Simulation summary

Li2TaNbO6 (space group R3); MACE-MPA-0 (machine-learned potential); unit cell volume (hexagonal axes) 329.3 Å³; number of formula units Z 3; volume per atom 10.98 Å³